Al3PAs2 [Cmc21] by PET-OMat-S (machine-learned potential) => E_f -0.53 eV per atom
orthorhombic Sr2GeN2(110) slab [Cmce], 9.7-Å-thick slab by HSE06 => conduction band minimum below the vacuum level 1.88 eV
tetragonal ordered Sc2Te0.25Se0.75 [I4mm] by PBEsol => cell volume per atom 22.2 A^3/atom
rhombohedral Nd4Si3S12 [R3c] by r2SCAN shifted to the HSE06 gap => ordinary index no at 589 nm (E ⊥ c) 2.59, RI at 589 nm (along c) 2.60
rhombohedral ZrMn2 [R-3m] by r2SCAN => ratio of absorption cross-section to particle volume for a small sphere suspended in water at wavelengths of 400 to 700 nm 14 μm²/μm³, ratio of absorption cross-section to particle volume for a small sphere suspended in water at wavelengths of 700 to 1350 nm 4.8 μm²/μm³
orthorhombic Y3Ni2Sn7 [Cmmm] by r2SCAN => E_f -0.51 eV per atom
rhombohedral MgLa2MoO6 [R-3] by PBEsol+DMFT => largest paramagnetic-state d-shell local moment at long times 1.722 Bohr magnetons, largest instantaneous d-shell moment m_inst 2.101 Bohr magnetons
spinel ZnCr2S4 [Fd-3m] by PBE0 (remark: without LO-TO splitting) => highest phonon wavenumber at q = 0 (without LO–TO splitting) 390 cm^-1
monoclinic In3GaN2SbP [Cm] by PBEsol => lowest q = 0 optical phonon frequency ν_opt (minus sign if imaginary) 42.41 cm^-1
hexagonal Sr3NbN3 [P6_3/m] by r2SCAN => bulk-to-shear modulus ratio 3.06, longitudinal acoustic velocity 4.44 km s⁻¹, shear-wave speed cs 2.12 km s⁻¹, average sound speed v_avg 2.38 km s⁻¹, θD 257 K, κ_min 0.63 W m⁻¹ K⁻¹
monoclinic K2FeF6 [C2/m] by HSE06 => calculated direct gap Eg^dir 2.26 eV
rhombohedral CsYTlInI6 [R3] by GW (G0W0 from HSE06) => calculated energy gap 4.44 eV
Sn3Pb5 [P-43m] by r2SCAN (remark: without LO-TO splitting) => highest phonon wavenumber at q = 0 (without LO–TO splitting) 141 cm^-1
Ce2W3O12 [C2/c] by r2SCAN+U => C46 -4.0 GPa
Ba(O2)F3 [P-1] by r2SCAN+rVV10 (remark: without LO-TO splitting) => highest phonon wavenumber at q = 0 (without LO–TO splitting) 1659 cm^-1
rhombohedral ordered In0.5Ga0.5Te0.5Se0.5 [R3m], temperature: 300 by r2SCAN+rVV10 => phonon thermal conductivity κph in the direction where it is highest, from the Boltzmann equation with r2SCAN at 300 K 12.23 W m⁻¹ K⁻¹, mean κ_lat at 300 K with no phonon–isotope scattering (r2SCAN phonon BTE) 8.83 W m⁻¹ K⁻¹, 4ph scattering rate Γ_4ph normalised by the total rate for heat-carrying modes at 300 K (BTE with r2SCAN force constants) 13.4 %, MFP below which phonons contribute 50% of κ_lat at 300 K (r²SCAN, BTE) 113.7 nm, r2SCAN phonon thermal conductivity in the a direction at 300 K from Boltzmann transport theory 12.23 W m⁻¹ K⁻¹, lattice thermal conductivity along the b axis at 300 K (BTE, r2SCAN) 12.23 W m⁻¹ K⁻¹
tetragonal LiCa3ErO5 [I-4] by r2SCAN => E_f -3.19 eV per atom
orthorhombic Sr5Ta5O17 [Pnnm] by r2SCAN (remark: has imaginary modes) => most negative vibrational frequency of the lattice -25 cm^-1
monoclinic Ni3Ru2Pt4 [C2/m] by r2SCAN => Vzz(Ru) -1.62 ×10²¹ V/m², absolute value of the nuclear quadrupole coupling constant of ruthenium 18.0 MHz, highest pure quadrupole resonance frequency of ruthenium 4.98 MHz
triclinic C9H10ClN3O5Ru [P-1] by r2SCAN+rVV10 => electron DOS mass mde 12 m₀, effective density of states for electrons at T = 300 K 1e+21 per cm³, splitting between the lowest and second-lowest conduction bands 0.20 eV, effective mass of holes 10 m₀, hole density-of-states effective mass 8.5 m₀, effective density of states for holes at T = 300 K 6.3e+20 per cm³
orthorhombic LaV3O9 [C222_1] by r2SCAN => mass per unit volume 3.44 g/cm3, signed distance to the hull of all other phases (positive above) 34 meV/atom, cohesive energy per atom 6.16 eV per atom
rhombohedral CdPdF6 [R-3], V_Cd center, at the defect's most favorable μ limit by r2SCAN with HSE06 band edges (remark: further charges may be stable) => formation energy with the Fermi level at midgap 2.55 eV
BaIrSnO6 [P312] by PBEsol (remark: not the ground state) => lowest q = 0 optical phonon frequency ν_opt (minus sign if imaginary) 88.46 cm^-1
hexagonal YPt5 [P6/mmm] by r2SCAN => cell volume per atom 18.0 A^3/atom
orthorhombic CuMo3O10·H2O [Pnma] by r2SCAN => energy separation to the next valence band of the same spin 0.00 eV
monoclinic LaY2Cu3O6 [C2/m] by HSE06 => cell volume per atom 16.2 A^3/atom
tetragonal Pt2AgZn3 [P4/mmm] by r2SCAN => cell volume per atom 14.7 A^3/atom
Mg2GeO4 [Imma], +2% uniaxial strain along [001] by HSE06 => lowest q = 0 optical phonon frequency ν_opt (minus sign if imaginary) 158.4 cm^-1
titanium nitride (100)/TiW(100) [bcc (100)] junction by r2SCAN+rVV10 => interface separation energy 2.46 J/m², shortest nearest-neighbor distance across the interface 2.04 Å, work function of the film minus that of the substrate -1.03 eV
monoclinic SbAsO3 [P2_1/c], ultrathin sheet, 3L by HSE06+D3 => cleavage energy Ecl 0.25 J/m²
trigonal Ba3ScTi2O9 [P-3m1] by HSE06 => magnitude of the largest O magnetic moment within atomic spheres 0.23 Bohr magnetons
orthorhombic CaW2O2(PO4)2 [Fddd] by r2SCAN+U => mass per unit volume 5.81 g/cm3